Computed values

| Compound | Symmetry | Method | Remark | Total spin moment per formula unit [μB] |
|---|---|---|---|---|
| potassium metavanadate | Cm | r²SCAN | - | 0.00 |
| Co2Ni4KRbO12 | C2/m | r²SCAN+U | - | 0.00 |
| NiCu2Ir2 | R-3m | GGA-PBEsol | - | 0.07 |
| NpSeO5 | P2_1/m | sX-LDA | other calculations of this phase find no net moment | 1.00 |
| Ru2Mn2Ti2ZrHf | P-4m2 | GGA-PBEsol | another spin order may be lower | 0.51 |
| V3O10As | P-4 | r²SCAN+U | - | 0.00 |
| iron diantimonide | Pnnm | r²SCAN | - | 0.00 |
| K2Co3ScF12 | C2/m | r²SCAN+U | - | 0.00 |
| Cr3V2Si | P-3m1 | r²SCAN | - | 2.21 |
| FeCuI4 | Cm | LDA | another spin order may be lower | 3.86 |
| AlCaSr | Pnma | r²SCAN | - | 0.00 |
| CoNiAc2O6 | P-3m1 | r²SCAN+U | - | 3.0 |
| Bi2ZnEu | I4/mmm | r²SCAN+rVV10 | - | 0.00 |
| ZnCoO2 | P-4m2 | GGA-PBE | - | 0.00 |
| Pd4Eu2AsP3 | Amm2 | HSEsol | another spin order may be lower | 13.71 |
| AgSrBaGe2 | Cmcm | GGA-PBE | - | 0.00 |
| Zn2Gd2SbAsO2 | P4mm | r²SCAN | - | 0.00 |
| In5Ni3Er2 | Cmc2_1 | r²SCAN | 4f moments left out | 0.00 |
| VCdO3 | Cmcm | r²SCAN+D3(BJ)-ATM | other calculations of this phase find no net moment | 1.0 |
| CaSrO2 | R-3m | r²SCAN | - | 0.00 |
| Zn2Mg3Ba | P6/mmm | r²SCAN | - | 0.00 |
| Bi2InNa3 | P2_1/c | r²SCAN+rVV10 | - | 0.00 |
| CoZnSr2O4 | P3_121 | HSE | - | 0.00 |
| AlRu2Pa | Fm-3m | r²SCAN | - | 0.00 |
| Zn3Ni4Mn | P4/mmm | r²SCAN | - | 4.94 |
| CsAg2BS3 | Pmmn | r²SCAN | - | 0.00 |
| famatinite-type Cu3AsSe4 | - | r²SCAN+rVV10 | - | 0.00 |
| ZnCo2MnC | P4/mmm | r²SCAN | - | 5.72 |
| Cr3SrO6 | C2/m | r²SCAN | another spin order may be lower | 8.0 |
| NiScEr | Pm | BEEF-vdW | 4f moments left out | 0.00 |
| LiAg3PbTiO6 | C2 | r²SCAN | - | 0.00 |
| TiMnSc2O6 | R3 | GGA-PBEsol | other calculations of this phase find no net moment | 5.0 |